Ca₃AuSn₃Bi₂ in P6̄2m, Mössbauer signal from 119Sn nuclei by r²SCAN+rVV10 => Sn isomer shift relative to CaSnO₃ or SnO₂ 2.49 mm/s, tin quadrupole splitting Δ -0.83 mm/s, Vzz at the Sn nucleus 8.93 ×10²¹ V/m², asymmetry parameter η of the Sn EFG tensor 0.86
La2Cu2Sn in Cmmm, 119Sn Mössbauer spectrum by r2SCAN => Sn isomer shift relative to CaSnO₃ or SnO₂ 1.93 mm/s, tin quadrupole splitting Δ -1.26 mm/s, Vzz at the Sn nucleus 13.9 ×10²¹ V/m², asymmetry parameter η of the Sn EFG tensor 0.75